First-principles data

Within r2SCAN shifted to the HSE06 gap, CaHgF5 (space group C2/c, #15) is found to have a calculated absorption onset energy minus bandgap of 0.22 eV, a direct optical absorption onset E_onset at 10 μm⁻¹ of 1.61 eV, an α_direct at λ = 589 nm of 14 per μm and an ideal solar cell efficiency η (thickness L = 0.5 μm, direct absorption) of 24.6 %.